DFT results

formula, space group, case, functional, result
Li2CoGaF8, Cmmm, -, r²SCAN + spin-orbit coupling, magnetic anisotropy energy density 1.49 MJ/m³; magnetocrystalline energy 1.2 meV per magnetic atom
Rb3P2Br9, P-3m1, -, r²SCAN+rVV10, energy above the ground-state hull 0.0 meV/atom; atomisation energy per atom 2.73 eV/atom; crystal density 3.99 g/cm3
SrPO3F (strontium monofluorophosphate), P21/c, for T = 600 K, r2SCAN, κ-weighted median phonon speed 2.4 km/s
SbCr2AlO6, R3, -, HSE06, modulus of rigidity (Hill average) 88.11 GPa; VRH-averaged elastic modulus E 230.9 GPa; C11 341.6 GPa; C12 168.7 GPa; C13 142.2 GPa; C33 259.6 GPa